1. SnGeTe₂ (space group Cm): DFT-PBEsol volume of the conventional unit cell 226.7 Å³, number of formula units Z 2